Computed values

Crystal	Symmetry	Functional	Remark	Result
tetragonal NaBeP	P4/nmm	HSE06	-	magnetic moment 0.00 μB per formula unit
tetragonal Cu2GaAlSe4	I-4	r2SCAN	-	net moment 0.00 μB/formula unit
orthorhombic KCuZnF6	Imma	r2SCAN	-	total spin moment 0.00 μB/formula unit
CsCl-type ScCo	-	r2SCAN	-	total magnetic moment 0.00 μB per formula unit
monoclinic CsInTe2	C2/c	PBE	-	total magnetic moment 0.00 μB per formula unit
FeOCl	P2/c	r²SCAN+rVV10	-	total magnetic moment 0.00 μB per formula unit
Li2Ca13Ge18N32	C2	r2SCAN	-	total spin moment 0.00 μB per formula unit
monoclinic Mn5O6	C2/m	r2SCAN	-	net moment 5.00 μB/formula unit
tetragonal Cs5Ca2Sn2Cl13	I4mm	r²SCAN+rVV10	-	magnetic moment 0.00 μB/formula unit
FePt2Ag	R-3m	r2SCAN	-	net moment per formula unit 3.8 μB
pyroxmangite (MnSiO3)	-	r²SCAN+U	the magnetic order is undecided	total spin moment 0.00 μB/formula unit
rhombohedral WMoCrN3	R32	BLYP	another spin order may be lower	net magnetic moment 1.58 μB per formula unit